Computed values

r2SCAN+rVV10 run on Im-3m Ta(110) on Pm-3n V3Sb(110) finished: work of interfacial separation = 4.95 J m-2, closest atomic contact across the interface = 2.32 Å, contact potential difference Φ(film) − Φ(substrate) = 1.18 eV
r2SCAN+rVV10 run on Cu (100) (Fm3̄m)/InBO₃ (101̄4) (R3̄c) stack (remark: this method failed a lab check: work of separation) finished: work of interfacial separation = 1.15 J m-2
r2SCAN+rVV10 run on P63/mmc Ti2AlC(0001) on Pnma Co2Si(001) finished: work of interfacial separation = 4.58 J m-2, closest atomic contact across the interface = 2.19 Å, contact potential difference Φ(film) − Φ(substrate) = -0.260 eV
r2SCAN+rVV10 run on YF₃ (010) (Pnma)/Na₄OI₂ (001) (I4/mmm) stack finished: work of interfacial separation = 0.19 J m-2, closest atomic contact across the interface = 3.17 Å, interfacial dipole = 0.10 eV
r2SCAN+rVV10 run on film of CuPd (110) on ZnTiO₃ (0001) (remark: this method failed a lab check: a work of adhesion's change between two substrates) finished: work of separation (WoS) = 1.27 J m-2, Wad (capped at 2γ_metal) = 1.27 J m-2, equilibrium wetting angle θeq = 110 °
r2SCAN+rVV10 run on ZnRh₂O₄ (100) (Fd3̄m)/Ga₂O₃ (100) (C2/m) stack finished: work of interfacial separation = 1.38 J m-2, closest atomic contact across the interface = 1.95 Å, interfacial dipole = -0.235 eV
r2SCAN+rVV10 run on Ag₂ZnSnS₄ (001) (I4̄2m)/KNbO₃ (100) (Amm2) stack finished: work of interfacial separation = 0.48 J m-2, closest atomic contact across the interface = 2.23 Å, interfacial dipole = 2.34 eV
r2SCAN+rVV10 run on Hf₃AlN (001) (Cmcm)/LaPd₃ (110) (Pm3̄m) stack finished: work of interfacial separation = 4.00 J m-2, closest atomic contact across the interface = 2.47 Å, contact potential difference Φ(film) − Φ(substrate) = -0.243 eV
r2SCAN+rVV10 run on AlF₃ (011̄2) (R3̄c)/SrF₂ (111) (Fm3̄m) stack finished: work of interfacial separation = 0.738 J m-2, closest atomic contact across the interface = 1.73 Å, interfacial dipole = 1.91 eV
r2SCAN+rVV10 run on GaAs (100) (F4̄3m)/Ca₂ZnN₂ (001) (I4/mmm) stack finished: work of interfacial separation = 1.14 J m-2, closest atomic contact across the interface = 1.92 Å, interfacial dipole = 2.91 eV
r2SCAN+rVV10 run on CoSn₂ (110) (I4/mcm)/TiN (100) (Fm3̄m) stack finished: work of interfacial separation = 0.936 J m-2, closest atomic contact across the interface = 2.97 Å, contact potential difference Φ(film) − Φ(substrate) = 1.62 eV
r2SCAN+rVV10 run on Ti₂AlN (0001) (P6₃/mmc)/SrNbO₃ (100) (Pnma) stack finished: work of interfacial separation = 3.02 J m-2, closest atomic contact across the interface = 1.99 Å, contact potential difference Φ(film) − Φ(substrate) = 1.99 eV
r2SCAN+rVV10 run on IrO₂ (100) (P4₂/mnm)/Pd₃B (001) (Pnma) stack finished: work of interfacial separation = 2.69 J m-2, closest atomic contact across the interface = 1.35 Å, contact potential difference Φ(film) − Φ(substrate) = 1.12 eV
r2SCAN+rVV10 run on Mg (0001) (P6₃/mmc)/LaCu₂ (0001) (P6/mmm) stack finished: work of interfacial separation = 1.99 J m-2, closest atomic contact across the interface = 2.47 Å, contact potential difference Φ(film) − Φ(substrate) = -0.475 eV
r2SCAN+rVV10 run on Fd-3m Si(110) on F-43m CuCl(110) finished: work of separation (WoS) = 1.40 J m-2, minimum atom–atom separation across the interface = 2.21 Å, interfacial dipole = 0.40 eV
r2SCAN+rVV10 run on NbP (103) (I4₁md)/BaWO₄ (001) (I4₁/a) stack (remark: this method failed a lab check: work of separation) finished: work of interfacial separation = 0.60 J m-2